Task: estimate the r2SCAN+U result for MnPtSbO6 in Pc.
Answer: magnitude of the Sb quadrupole coupling constant 79.6 MHz and highest nuclear quadrupole resonance frequency of antimony 21.6 MHz

Q: What does r2SCAN+U give for olivine-type NiLiAsO$_4$?
A: The magnitude of the Ni quadrupole coupling constant is 5.74 MHz, the highest nuclear quadrupole resonance frequency of nickel is 2.91 MHz, the principal EFG component V$_{zz}$ at the As site is -3.29 ×10²¹ V/m², the EFG asymmetry parameter η at the As site is 0.68, the magnitude of the As quadrupole coupling constant is 24.8 MHz and the highest nuclear quadrupole resonance frequency of arsenic is 13.3 MHz.

Task: estimate the r2SCAN result for AlRh$_4$Mg$_3$Y$_{16}$ in R3m.
Answer: magnitude of the Al quadrupole coupling constant 0.739 MHz and highest nuclear quadrupole resonance frequency of aluminum 0.222 MHz

Q: What does r2SCAN give for Ga$_2$Co$_2$YLa in P$\bar{3}$m1?
A: The magnitude of the Ga quadrupole coupling constant is 51.2 MHz and the highest nuclear quadrupole resonance frequency of gallium is 26.0 MHz.

Q: What does r2SCAN give for Pt9Zn2Sb in P4/mmm?
A: The magnitude of the Sb quadrupole coupling constant is 87.7 MHz and the highest nuclear quadrupole resonance frequency of antimony is 26.3 MHz.

Task: estimate the r2SCAN result for TiNiP in Pnma.
Answer: magnitude of the Ni quadrupole coupling constant 7.18 MHz, highest nuclear quadrupole resonance frequency of nickel 3.59 MHz, principal EFG component V$_{zz}$ at the P site 2.90 ×10²¹ V/m² and EFG asymmetry parameter η at the P site 0.27

Q: What does r2SCAN give for UCe$_2$Li$_6$N$_6$ in P$\bar{3}$1m?
A: The magnitude of the N quadrupole coupling constant is 0.361 MHz and the highest nuclear quadrupole resonance frequency of nitrogen is 0.328 MHz.